DFT-r2SCAN run on F7 Fe1 Na1 Si1 (C2/m) (remark: the magnetic order is undecided) finished: total spin moment = 0.00 μB per formula unit